Simulation summary

Ca$_{2}$Pd$_{4}$Sb$_{3}$As (P$\bar{4}$m2, #115) by r2SCAN => unit-cell volume 218.0 Å³, number of formula units Z 1
BrCl (Cmcm, #63) by rVV10 (remark: doubtful: it relaxed to a cell whose proportions differ from the given one's by over 8%) => volume of the conventional unit cell 227.0 Å³, number of atoms in the cell 8